Simulation summary

MACE-MPA-0+D3(BJ) (machine-learned potential) run on Ge6H22N2O6P2 (space group P2_1/c, monoclinic) finished: volume of the conventional unit cell = 936.2 Å³, number of formula units Z = 2